monoclinic ZrO2 (P21/c), Mg on Zr's site next to Si on Zr's site; HSE06; net spin moment (charge -2): 0 μB